Computed values

## Hf1 La1 Pd2 [R3̄m]
r2SCAN results
N(E_F): 0.75 per eV per atom

## Br3 Co1 La6 Pt2 [C2/m]
r2SCAN+rVV10 results
N(E_F): 0.68 per eV per atom

## Mn1 Si1 Ta1 [Amm2]
r2SCAN results
N(E_F): 0.50 per eV per atom

## Mg3Ag4 [R-3]
r2SCAN results
N(E_F): 0.26 per eV per atom

## Lu1 Sn2 [Cmcm]
r2SCAN results
N(E_F): 0.37 per eV per atom

## Fe3 Rh2 [P4/mmm]
r2SCAN results
N(E_F): 0.52 per eV per atom

## Au2CuAl [I-4m2]
r2SCAN results
N(E_F): 0.23 per eV per atom

## Ag4InGa [Cmcm]
r2SCAN results
N(E_F): 0.21 per eV per atom